formula; symmetry; case; functional; remark; result
trigonal BaZr(PO₄)₂; P3̄; -; DFT-r2SCAN; -; "energy above hull 0.0 meV/atom; cohesive energy 6.18 eV/atom; density 3.96 g/cm³"
orthorhombic RbLiBr₂; Immm; -; DFT-r2SCAN; -; formation energy -2.0 eV per atom
monoclinic Y₆Si₂C; P2₁/c; -; DFT-r2SCAN; -; "states at the Fermi level per eV per atom of its element (Y 4d) 0.76; states at the Fermi level per eV per atom of its element (Si 3p) 0.12; states at the Fermi level per eV per atom of its element (C 2p) 0.090"
orthorhombic La₂NBr₂F; Ibam; point defect F(N); r²SCAN with HSE06 band edges; further charges may be stable; "unpaired electrons (charge +2) 0.00; unpaired electrons (charge +1) 1"
tetragonal Mg₄GeSe₅; I4/m; +0.5% equibiaxial strain in (001); TPSS; -; theoretical band gap 1.3 eV
Ti3CS; Cmcm; -; DFT-r2SCAN; -; "colour CIELAB (L*) 78; colour CIELAB (a*) 0.00; colour CIELAB (b*) 7; colour CIELAB (C*) 7"
triclinic HgGa₂S₂Se₂; P1; -; DFT (LDA); -; hole mass (harmonic mean over directions) 0.317 m_e
NaCl-type HfC; -; point defect Pt(Hf), 1 in every 16 substituted; optB88-vdW; -; density of states within about 0.4 eV of the Fermi level 0.145 states/eV per atom
tetragonal FeCo₇; P4/mmm; -; DFT-r2SCAN; -; formation energy 0.0 eV per atom
trigonal TiAs₂O₆Cl₂; P3̄; -; r²SCAN+D3(BJ); -; highest zone-centre vibration of the computed cell 949.4 cm⁻¹
SrTiO₃ (100) (Pm3̄m)/CuSbS₂ (001) (Pnma) interface; -; -; r²SCAN+rVV10; -; "work of separation 0.625 J/m²; shortest distance across 1.93 Å; interface dipole -1.45 eV"
cubic NaScRuH₆; F4̄3m; -; DFT-r2SCAN; -; "lowest optical phonon at the zone centre (negative if imaginary) 169.3 cm⁻¹; mean electronic relative permittivity 5.876; long-wavelength refractive index (mean over directions) 2.424; birefringence (extraordinary less ordinary index) 0.000"